Formula; Symmetry; System; Functional; Remark; Result
monoclinic Ca5SeS4; C2/m; Mn at the Ca position, site 4i at 0.4 0 0.6; HSE06; -; "(+/0) thermodynamic transition level above the valence band edge 0.31 eV; (+/0) thermodynamic transition level below the conduction band edge 2.93 eV"
tetragonal Sr-La-Zn compound SrLa2Zn3; P4/mmm; on the lattice of CaLa2Zn3; N12; -; near-Fermi-level density of states (DOS, window half-width ≈ 0.2 eV) 0.840 states/eV per atom
monoclinic nickel vanadium oxide NiV2O6; C2/m; (001)-oriented surface; r2SCAN+U; -; E_vac − E_VBM 7.1 eV
Ir5In2B4; Cm; -; r2SCAN; -; "elastic modulus c11 400 GPa; elastic modulus c12 133 GPa; elastic modulus c13 140 GPa; elastic modulus c22 286 GPa; elastic modulus c23 159 GPa; elastic modulus c33 395 GPa"
orthorhombic Ba-Zn-In compound Ba3ZnIn; Cmcm; -; r2SCAN+rVV10; -; "elastic modulus c11 41.4 GPa; elastic modulus c12 9.8 GPa; elastic modulus c13 5.0 GPa; elastic modulus c22 23.0 GPa; elastic modulus c23 9.7 GPa; elastic modulus c33 41.3 GPa"
Aurivillius-phase BaBi2Ta2O9; I4/mmm; (001)-oriented surface, outermost layer BaO, subsurface 2 O, from the bulk band edges; HSE06; -; E_vac − E_VBM 3.9 eV
monoclinic Sr7PdGa16Te16Se16; P2; -; HSEsol; -; net magnetization 0.0 Bohr magnetons per atom
triclinic nickel vanadium oxide NiV3O8; P1; at 300 K; r2SCAN+U; -; "frequency ω at which the normalized cumulative κL of 100 nm grains reaches 50% 86 cm^-1; frequency ω at which the normalized cumulative κL of 100 nm grains reaches 90% 259 cm^-1"
Pt2ZnAl2; P4/mbm; -; r2SCAN; -; D(EF) 0.23 per eV per atom
tetragonal Mn-Rh-Ir compound MnRh2Ir; P4/mmm; -; r2SCAN; -; ρ × λ (worst axis) 9.19 ×10⁻¹⁶ Ω m²
orthorhombic BaTeS3; Pnma; Ba self-interstitial; DD-RSH-CAM; further charges may be stable; "(2+/0) thermodynamic transition level above the valence band edge 1.80 eV; (2+/0) thermodynamic transition level below the conduction band edge 1.33 eV"
orthorhombic Ta-Co-Ru-Ir compound TaCoRuIr; Pmmm; -; r2SCAN; -; average spin moment per Co atom including induced moments 1.03 Bohr magnetons
tetragonal Ta-Ag compound Ta2Ag3; I4/mmm; -; PBEsol; -; lowest optical phonon frequency at Γ (imaginary shown as negative) 68.18 cm^-1
orthorhombic tantalum oxide Ta3O8; Pmma; -; r2SCANh; -; formation energy from the elements -2.8 eV atom⁻¹
monoclinic Pr5As2O10Cl; C2/m; -; r2SCAN; -; formation energy from the elements -3.0 eV atom⁻¹
Zn2VO4; Imma; at 300 K; r2SCAN+U; -; "lattice contribution to the thermal conductivity parallel to a 8.6 W/(m K); LTC along the b-axis 6.2 W/(m K); phonon thermal conductivity parallel to c 5.8 W/(m K)"